Simulation summary

| Formula | Space group | Theory | Result |
|---|---|---|---|
| AsTe$_2$ | C2/m, #12 | HISS | unit cell volume 350.9 Å³; number of formula units Z 4 |
| MgSnGeO3 | Cm | DFT-LDA | unit cell volume (Z = 4) 364.1 Å³ |
| Li$_2$TlIn | F$\bar{4}$3m, #216 | AM05 | unit cell volume (16 atoms) 325.4 Å³; volume per atom 20.34 Å³ |
| La$_2$MnCoSi$_6$ | Amm2, #38 | DFT-LDA | unit cell volume 329.6 Å³; number of atoms in the cell 20 |
| NbMo3S4Se4 | P3m1 | PBE+D3(BJ) | unit cell volume (Z = 1) 224.6 Å³; volume per atom 18.72 Å³ |
| alpha-BeCl2 | Ibam | optB86b-vdW | unit cell volume 261.1 Å³; number of formula units Z 4 |
| BaSrOSe | P4/mmm, #123 | GGA-PBEsol | unit cell volume 106.5 Å³; number of formula units Z 1; volume per atom 26.61 Å³ |
| LiCuO | Cmme, #67 | GGA-PBE | unit cell volume (12 atoms) 152.9 Å³; volume per atom 12.74 Å³ |
| CsCa$_3$O | P4mm, #99 | GGA-PBEsol | unit cell volume (40 atoms) 1686 Å³ |
| alpha-quartz germanium oxide | P3$_1$21, #152 | B1WC | unit cell volume (9 atoms) 122.7 Å³; volume per atom 13.64 Å³ |
| Li$_2$CaSiS$_4$ | I$\bar{4}$2m, #121 | r2SCAN meta-GGA | unit cell volume 309.3 Å³; number of formula units Z 2 |
| Ga3AlN2P2 | Cmm2 | MS1 | unit cell volume 247.4 Å³; number of formula units Z 2 |